Computed values

At the r2SCAN with HSE06's shift level, Al₀.₇₈Si₀.₂₂O₁.₄₂₄N₀.₁₂₄ glass (remark: a learned potential made the glass) shows a computed Tauc gap of 5.532 eV and a refractive index at 633 nm of 1.679.